- monoclinic Ag1 Au1 Ba1 Ge1 Se4 [No. 5]: r²SCAN + SOC (remark: The undoped crystal's own electrons and holes change the coefficient by 10 μV/K or more up to 10¹⁸ per cm³ at 600 K and up to 10¹⁹ at 900 K, and the second set's often at heavier doping and lower temperature too. Those values hang on the gap, and on giving electrons and holes the same relaxation time. r2SCAN usually makes a gap too narrow. HSE06 gives these bands a gap of 0.81 eV) Seebeck coefficient at zero doping and T = 300 K 90 uV/K, Seebeck coefficient at zero doping and T = 600 K 49 uV/K, Seebeck coefficient at zero doping and T = 900 K 37 uV/K
- monoclinic Rh1 S1 Sn1 [No. 14]: HSE06 + SOC Seebeck coefficient at zero doping and T = 300 K 583 uV/K, Seebeck coefficient at zero doping and T = 600 K 299 uV/K, Seebeck coefficient at zero doping and T = 900 K 208 uV/K
- orthorhombic Ba1 Cu1 Te3 Y1 [No. 63]: r²SCAN + SOC (remark: The undoped crystal's own electrons and holes change the coefficient by 10 μV/K or more up to 10¹⁸ per cm³ at 600 K and up to 10¹⁹ at 900 K, and the second set's often at heavier doping and lower temperature too. Those values hang on the gap, and on giving electrons and holes the same relaxation time. r2SCAN usually makes a gap too narrow. HSE06 gives these bands a gap of 0.90 eV) Seebeck coefficient at zero doping and T = 300 K 88 uV/K, Seebeck coefficient at zero doping and T = 900 K -24 uV/K
- monoclinic Bi1 Se2 [No. 12]: HSE06 + SOC intrinsic thermopower along the most conductive direction at 600 K -153 uV/K, intrinsic thermopower along the most conductive direction at 900 K -140 uV/K, S (undoped, second-best conducting axis, 600 K) -476 uV/K, S (undoped, second-best conducting axis, 900 K) -355 uV/K, intrinsic Seebeck coefficient along the least conductive principal axis at 600 K -338 uV/K, intrinsic Seebeck coefficient along the least conductive principal axis at 900 K -14 uV/K
- BaLaAuTeSe2 [Cmcm]: HSE06 + SOC Seebeck coefficient Sa of the undoped material at 900 K 36 uV/K, Sb (undoped, 900 K) -854 uV/K, undoped c-axis Seebeck coefficient at 900 K 303 uV/K
- chalcopyrite AgGaTe2: HSE06 + SOC Seebeck coefficient Sa of the undoped material at 600 K -553 uV/K, Seebeck coefficient Sa of the undoped material at 900 K -345 uV/K, undoped c-axis Seebeck coefficient at 600 K -503 uV/K, undoped c-axis Seebeck coefficient at 900 K -339 uV/K
- hexagonal ordered ZrSb0.5P0.5 [No. 194]: HSE06 + SOC Seebeck coefficient at zero doping and T = 300 K -23 uV/K, Seebeck coefficient at zero doping and T = 600 K -26 uV/K, Seebeck coefficient at zero doping and T = 900 K -22 uV/K
- orthorhombic Ag2 S3 [No. 43]: r²SCAN + SOC (remark: The undoped crystal's own electrons and holes change the coefficient by 10 μV/K or more up to 10¹⁸ per cm³ at 900 K, and the second set's often at heavier doping and lower temperature too. Those values hang on the gap, and on giving electrons and holes the same relaxation time. r2SCAN usually makes a gap too narrow. HSE06 gives these bands a gap of 1.71 eV) Seebeck coefficient at zero doping and T = 600 K 127 uV/K, Seebeck coefficient at zero doping and T = 900 K 143 uV/K
- rhombohedral ordered Mg0.5Hg0.5Te [No. 160]: r²SCAN + SOC (remark: The undoped crystal's own electrons and holes change the coefficient by 10 μV/K or more up to 10¹⁸ per cm³ at 600 K and up to 10¹⁹ at 900 K, and the second set's often at heavier doping and lower temperature too. Those values, of which some even have their sign reversed, hang on the gap, and on giving electrons and holes the same relaxation time. r2SCAN usually makes a gap too narrow. HSE06 gives these bands a gap of 0.74 eV) Seebeck coefficient Sa of the undoped material at 300 K -411 uV/K, Seebeck coefficient Sa of the undoped material at 600 K -246 uV/K, Seebeck coefficient Sa of the undoped material at 900 K -174 uV/K, undoped c-axis Seebeck coefficient at 300 K -663 uV/K, undoped c-axis Seebeck coefficient at 600 K -325 uV/K, undoped c-axis Seebeck coefficient at 900 K -214 uV/K
- ReP3 [Pnma]: r²SCAN + SOC (remark: The undoped crystal's own electrons and holes change the coefficient by 10 μV/K or more up to 10¹⁸ per cm³ at 300 K, up to 10²⁰ at 600 K and up to 10²⁰ at 900 K, and the second set's often at heavier doping and lower temperature too. Those values, of which some even have their sign reversed, hang on the gap, and on giving electrons and holes the same relaxation time. r2SCAN usually makes a gap too narrow) undoped c-axis Seebeck coefficient at 300 K 25 uV/K, undoped c-axis Seebeck coefficient at 600 K 13 uV/K, undoped c-axis Seebeck coefficient at 900 K 9 uV/K
- orthorhombic Pd3 S1 [No. 63]: r²SCAN + SOC (remark: The undoped crystal's own electrons and holes change the coefficient by 10 μV/K or more up to 10²¹ per cm³ at 300 K, up to 10²¹ at 600 K and up to 10²¹ at 900 K, and the second set's often at heavier doping and lower temperature too. Those values, of which some even have their sign reversed, hang on the overlap, and on giving electrons and holes the same relaxation time. r2SCAN can close a real gap. HSE06 gives these bands no gap) Seebeck coefficient Sa of the undoped material at 300 K 2 uV/K, Seebeck coefficient Sa of the undoped material at 600 K -1 uV/K, Seebeck coefficient Sa of the undoped material at 900 K -5 uV/K, Sb (undoped, 300 K) 6 uV/K, Sb (undoped, 600 K) -5 uV/K, Sb (undoped, 900 K) -17 uV/K
- orthorhombic Ca3 F2 Sn1 [No. 63]: r²SCAN + SOC (remark: The undoped crystal's own electrons and holes change the coefficient by 10 μV/K or more up to 10¹⁸ per cm³ at 900 K, and the second set's often at heavier doping and lower temperature too. Those values hang on the gap, and on giving electrons and holes the same relaxation time. r2SCAN usually makes a gap too narrow. HSE06 gives these bands a gap of 1.39 eV) Seebeck coefficient Sa of the undoped material at 900 K -138 uV/K, Sb (undoped, 900 K) -386 uV/K, undoped c-axis Seebeck coefficient at 600 K -941 uV/K, undoped c-axis Seebeck coefficient at 900 K -597 uV/K
- MgCdGe2As4 [I-4]: r²SCAN + SOC (remark: The undoped crystal's own electrons and holes change the coefficient by 10 μV/K or more up to 10¹⁸ per cm³ at 900 K, and the second set's often at heavier doping and lower temperature too. Those values hang on the gap, and on giving electrons and holes the same relaxation time. r2SCAN usually makes a gap too narrow. HSE06 gives these bands a gap of 1.10 eV) Seebeck coefficient at zero doping and T = 600 K -432 uV/K, Seebeck coefficient at zero doping and T = 900 K -288 uV/K
- orthorhombic In4 Pb1 Sr3 [No. 63]: r²SCAN + SOC (remark: The undoped crystal's own electrons and holes change the coefficient by 10 μV/K or more up to 10²⁰ per cm³ at 300 K, up to 10²¹ at 600 K and up to 10²¹ at 900 K, and the second set's often at heavier doping and lower temperature too. Those values hang on the overlap, and on giving electrons and holes the same relaxation time. r2SCAN can close a real gap. HSE06 gives these bands no gap) undoped c-axis Seebeck coefficient at 300 K -24 uV/K, undoped c-axis Seebeck coefficient at 600 K -27 uV/K, undoped c-axis Seebeck coefficient at 900 K -14 uV/K
- orthorhombic Ag2 S2 Se1 Sn1 [No. 36]: HSE06 + SOC Seebeck coefficient Sa of the undoped material at 600 K -784 uV/K, Seebeck coefficient Sa of the undoped material at 900 K -530 uV/K, Sb (undoped, 600 K) -589 uV/K, Sb (undoped, 900 K) -390 uV/K, undoped c-axis Seebeck coefficient at 600 K -578 uV/K, undoped c-axis Seebeck coefficient at 900 K -375 uV/K
- Na2OsO4 [P-62m]: r²SCAN + SOC (remark: The undoped crystal's own electrons and holes change the coefficient by 10 μV/K or more up to 10¹⁹ per cm³ at 600 K and up to 10²⁰ at 900 K, and the second set's often at heavier doping and lower temperature too. Those values hang on the gap, and on giving electrons and holes the same relaxation time. r2SCAN usually makes a gap too narrow. HSE06 gives these bands a gap of 1.79 eV) Seebeck coefficient Sa of the undoped material at 300 K 244 uV/K, undoped c-axis Seebeck coefficient at 300 K 927 uV/K, undoped c-axis Seebeck coefficient at 600 K 532 uV/K, undoped c-axis Seebeck coefficient at 900 K 396 uV/K
- GeSb2Te4 [Pbam]: HSE06 + SOC Seebeck coefficient Sa of the undoped material at 300 K 198 uV/K, Seebeck coefficient Sa of the undoped material at 600 K 122 uV/K, Seebeck coefficient Sa of the undoped material at 900 K 94 uV/K, Sb (undoped, 300 K) -730 uV/K, Sb (undoped, 600 K) -398 uV/K, Sb (undoped, 900 K) -263 uV/K
- CdGeAsP [I212121]: HSE06 + SOC Seebeck coefficient Sa of the undoped material at 600 K -589 uV/K, Seebeck coefficient Sa of the undoped material at 900 K -389 uV/K, Sb (undoped, 600 K) -626 uV/K, Sb (undoped, 900 K) -408 uV/K, undoped c-axis Seebeck coefficient at 600 K -573 uV/K, undoped c-axis Seebeck coefficient at 900 K -395 uV/K
- monoclinic As1 Rh1 S4 [No. 12]: r²SCAN + SOC (remark: The undoped crystal's own electrons and holes change the coefficient by 10 μV/K or more up to 10¹⁹ per cm³ at 900 K, and the second set's often at heavier doping and lower temperature too. Those values hang on the gap, and on giving electrons and holes the same relaxation time. r2SCAN usually makes a gap too narrow. HSE06 gives these bands a gap of 1.41 eV) intrinsic thermopower along the most conductive direction at 600 K -190 uV/K, intrinsic thermopower along the most conductive direction at 900 K -10 uV/K, S (undoped, second-best conducting axis, 600 K) -467 uV/K, S (undoped, second-best conducting axis, 900 K) -194 uV/K, intrinsic Seebeck coefficient along the least conductive principal axis at 600 K 237 uV/K, intrinsic Seebeck coefficient along the least conductive principal axis at 900 K 186 uV/K
- ilmenite-type CuVO3 [R-3]: HSE06 + SOC Seebeck coefficient Sa of the undoped material at 900 K -327 uV/K, undoped c-axis Seebeck coefficient at 900 K 52 uV/K
- monoclinic O4 Se4 Ti1 Y4 [No. 12]: HSE06 + SOC intrinsic thermopower along the most conductive direction at 600 K -243 uV/K, intrinsic thermopower along the most conductive direction at 900 K -310 uV/K, S (undoped, second-best conducting axis, 600 K) 656 uV/K, S (undoped, second-best conducting axis, 900 K) 595 uV/K, intrinsic Seebeck coefficient along the least conductive principal axis at 600 K 977 uV/K, intrinsic Seebeck coefficient along the least conductive principal axis at 900 K 664 uV/K
- tetragonal Cu1 Na1 Se1 [No. 129]: HSE06 + SOC Seebeck coefficient at zero doping and T = 600 K -668 uV/K, Seebeck coefficient at zero doping and T = 900 K -440 uV/K
- rhombohedral As1 Cu1 S1 Si1 [No. 160]: HSE06 + SOC Seebeck coefficient Sa of the undoped material at 600 K -336 uV/K, Seebeck coefficient Sa of the undoped material at 900 K -273 uV/K, undoped c-axis Seebeck coefficient at 600 K -325 uV/K, undoped c-axis Seebeck coefficient at 900 K -187 uV/K
- monoclinic B1 Cu1 Se2 [No. 12]: r²SCAN + SOC (remark: The undoped crystal's own electrons and holes change the coefficient by 10 μV/K or more up to 10²¹ per cm³ at 300 K, up to 10²¹ at 600 K and up to 10²¹ at 900 K, and the second set's often at heavier doping and lower temperature too. Those values hang on the overlap, and on giving electrons and holes the same relaxation time. r2SCAN can close a real gap) Seebeck coefficient at zero doping and T = 300 K 12 uV/K, Seebeck coefficient at zero doping and T = 600 K 15 uV/K, Seebeck coefficient at zero doping and T = 900 K 13 uV/K